Within r²SCAN, a La monovacancy neighboring La-site Y in hexagonal La₂O₃ [P3̄m1, trigonal] is found to have a metastable transition level above valence band (-2/-3) of 0.51 eV.
triclinic NbCu₃BaO₅ [P1̄, triclinic] was studied in r²SCAN, where its formation energy equals -1.94 eV/atom.
Within r²SCAN+U, LaCrIrO6 [P-31c] (at 300 K) is found to have a lattice thermal conductivity within one 100 nm grain (a) of 3.7 W/(m K), a lattice thermal conductivity within one 100 nm grain (b) of 3.7 W/(m K) and a lattice thermal conductivity within one 100 nm grain (c) of 3.1 W/(m K).
Within r²SCAN, tetragonal Ga₃Ni₄MgLa₂ [P4̄m2, tetragonal] is found to have an interband ε2 (3 eV) of 9.5 and an interband ε2 (5 eV) of 5.7.
Within r²SCAN+rVV10 and r²SCAN, tetragonal Ga₂GeTe [I4̄2d, tetragonal] is found to have a mean longitudinal polar phonon of 23 meV.
Within r²SCAN, trigonal Zn₂NaCs₃F₉ [P3̄m1, trigonal] is found to have a nearest neighbours (Zn–F) of 1.96 Å, a nearest neighbours (Na–F) of 2.38 Å and a nearest neighbours (Cs–F) of 2.97 Å.
Within r²SCAN, monoclinic GaZnCuSe₃ [Cm, monoclinic] (at 600 K) is found to have a median free path (heat carriers) of 57 nm, a median speed (heat carriers) of 2.4 km/s and a median lifetime (heat carriers) of 23 ps.
Within PET-OMAD-S (machine-learned potential), the (100) surface of TaNbIn [I4mm] (3.5 Å film) is found to have a surface energy of 2.13 J/m2.
Electrons in LiCa2C3H [P4/mbm] was studied in r²SCAN + spin-orbit coupling, where its Seebeck coefficient at 600 K (doping 1e+18 per cm³) equals -658 μV/K, its Seebeck coefficient at 600 K (doping 1e+19 per cm³) equals -460 μV/K, its Seebeck coefficient at 600 K (doping 1e+20 per cm³) equals -264 μV/K and its Seebeck coefficient at 600 K (doping 1e+21 per cm³) equals -97 μV/K.
Within r²SCAN, orthorhombic InAu₃Ba₄ [Pmm2, orthorhombic] is found to have a wavelength (dip in reflectance) of 400 nm and a reflectance (dip in reflectance) of 27 %.
Within HSE06, RbTlFe2Cl8 [C2/m] is found to have a sizes of the largest moments within atomic spheres (Fe) of 3.94 μB and a sizes of the largest moments within atomic spheres (Cl) of 0.14 μB.
tetragonal SiS₂ [I4̄2d, tetragonal] was studied in r²SCAN, where its density equals 1.15 g/cm³, its energy above competing phases equals 20 meV/atom and its cohesive energy equals 4.27 eV/atom. As measured, SiS2 (Ibam) has a cohesive energy of 4.21 eV per atom (heats of formation). As measured, SiS2 (orthorhombic, Ibam) has a density of 2.04 g/cm³.
Within r²SCAN, orthorhombic In₃Nb₁₂Ta [Pmmm, orthorhombic] is found to have a plasma frequency of 2.82 eV, a rms Fermi velocity of 2.31 ×10⁵ m/s, a resistivity times mean free path of 15.8 ×10⁻¹⁶ Ω m², a lowest plasma frequency of 2.69 eV, a highest plasma frequency of 2.92 eV and a resistivity times mean free path along best axis of 14.7 ×10⁻¹⁶ Ω m².
The (113) surface plane of monoclinic CoHf₃Ge₃ [C2/m, monoclinic] (no spin) was studied in r²SCAN, where its surface energy equals 1.69 J/m2.
The (001) surface plane of tetragonal Ni₃Co₄ [I4/mmm, tetragonal] was studied in r²SCAN, where its work function equals 4.64 eV.
Within r²SCAN, monoclinic IrRh₄Ni₃ [C2/m, monoclinic] is found to have a mean Bader basin volume (Ni) of 10.4 Å³, a mean Bader basin volume (Rh) of 14.0 Å³ and a mean Bader basin volume (Ir) of 15.4 Å³.